Formula, Space group, Method, Remark, O K-edge XANES first-peak cross section (BSE) [Mb]
Ca₂O₂Cl₂, C2/m, the Bethe-Salpeter equation for an X-ray absorption spectrum (on r2SCAN's bands), -, 5.49
magnesium orthovanadate (Mg₃V₂O₈), C2/m, the Bethe-Salpeter equation for an X-ray absorption spectrum (on r2SCAN's bands), at one of O's 3 sites, 1.69